monoclinic SrCaPbSnO6 (Pc)
functional: HSE
electron effective mass: 0.41 electron masses

D022 NbAl3 (I4/mmm), holes
functional: r2SCAN + spin-orbit coupling
remark: The undoped crystal's own electrons and holes change the coefficient by 10 μV/K or more up to 10²¹ per cm³ at 300 K, up to 10²¹ at 600 K and up to 10²¹ at 900 K, and the second set's often at heavier doping and lower temperature too. Those values hang on the overlap, and on giving electrons and holes the same relaxation time. HSE06 gives these bands no gap
Seebeck coefficient at 900 K (doping 1e+18 per cm³): 19 μV/K
Seebeck coefficient at 900 K (doping 1e+19 per cm³): 19 μV/K
Seebeck coefficient at 900 K (doping 1e+20 per cm³): 24 μV/K
Seebeck coefficient at 900 K (doping 1e+21 per cm³): 55 μV/K